- Y₂AgP₂O [#12]: r2SCAN+SOC (remark: The undoped crystal's own electrons and holes change the coefficient by 10 μV/K or more up to 10¹⁹ per cm³ at 300 K, up to 10²⁰ at 600 K and up to 10²⁰ at 900 K, and the second set's often at heavier doping and lower temperature too. Those values, of which some even have their sign reversed, hang on the gap, and on giving electrons and holes the same relaxation time. r2SCAN usually makes a gap too narrow. HSE06 gives these bands a gap of 0.35 eV) thermopower of the undoped material at 300 K assuming DOS-proportional scattering -122 μV/K, thermopower of the undoped material at 600 K assuming DOS-proportional scattering -80 μV/K, thermopower of the undoped material at 900 K assuming DOS-proportional scattering -66 μV/K